Formula  Symmetry  Functional  Result
GaNbF6  Fm-3m, no. 225  PET-MAD-S 1.6 (machine-learned potential)  conventional cell volume 766.4 Å³; number of formula units Z 4; volume per atom 23.95 Å³
LiCa2AgP2  P-6m2, no. 187  LC-ωPBE  conventional cell volume 118.6 Å³; number of atoms in the cell 6
ScIn3S6  R3, no. 146  PBEsol  conventional cell volume (hexagonal axes, 30 atoms) 649.3 Å³
LaSi2NbO8  I-4m2, no. 119  r2SCAN  conventional cell volume 284.6 Å³; number of formula units Z 2; volume per atom 11.86 Å³
Cr7Se9Cl3  P1, no. 1  r2SCAN  conventional cell volume 412.5 Å³; number of atoms in the cell 19
Ca2Fe2ZnSn6  Cmcm, no. 63  PBE  conventional cell volume 1064 Å³; number of formula units Z 4
CsNO2  Imm2, no. 44  vdW-DF3-opt2  conventional cell volume 197.3 Å³; number of formula units Z 2
NdCoH6  R-3m, no. 166  r²SCAN+rVV10  conventional cell volume (hexagonal axes, 24 atoms) 189.4 Å³
LuScBiTe  P1, no. 1  HSE06  conventional cell volume (12 atoms) 329.0 Å³; volume per atom 27.42 Å³
ordered CdS0.5Se0.5  P3m1, no. 156  r2SCAN  conventional cell volume 108.6 Å³; number of atoms in the cell 4
InSnPBr  R3m, no. 160  rVV10  conventional cell volume (hexagonal axes) 335.8 Å³; number of formula units Z 3; volume per atom 27.98 Å³
WNiAl2  Fm-3m, no. 225  PBEsol  conventional cell volume 216.4 Å³; number of formula units Z 4
A-type Y2O3  P-3m1  HSE06  conventional cell volume (5 atoms) 67.25 Å³
Ag2Al2S3Te  C2, no. 5  r²SCAN0  conventional cell volume (16 atoms) 372.3 Å³
RhP2  Pa-3, no. 205  PBE  conventional cell volume (Z = 4) 185.0 Å³; volume per atom 15.42 Å³
SrMn2As2  P-3m1  r²SCAN+D4  conventional cell volume 117.3 Å³; number of atoms in the cell 5; volume per atom 23.46 Å³